DFT results

Li3BN2 in P21/c, Co on Li's site, site 4e at 0.24 0.21 0.31; DD-RSH-CAM (remark: further charges may be stable); transition level above valence band (+2/+1) 0.13 eV; transition level below conduction band (+2/+1) 5.79 eV; transition level above valence band (+1/0) 4.61 eV; transition level below conduction band (+1/0) 1.31 eV; transition level above valence band (0/-1) 5.48 eV; transition level below conduction band (0/-1) 0.45 eV
Mg₂Ge₃O₈ in C2/m, #12, point defect N_O, Wyck. 4i, x/a = 0.1, y/b = 0, z/c = 0.37; r²SCAN with HSE06 band edges (remark: further charges may be stable); transition level above valence band (0/-1) 2.43 eV; transition level below conduction band (0/-1) 2.89 eV